SrFeSbO5 (space group C2/c) was studied in r²SCAN+U shifted to the HSE06 gap, where its direct absorption onset at α = 1 μm⁻¹ equals 4.28 eV, its calculated blueshift of the absorption onset from the bandgap equals 0.29 eV, its direct absorption onset at α = 10 μm⁻¹ equals 4.64 eV, its α at 589 nm (direct transitions only) equals 0.00 per μm and its η_max of an ideal 0.5 μm thick solar cell (direct transitions only) equals 0.0 %.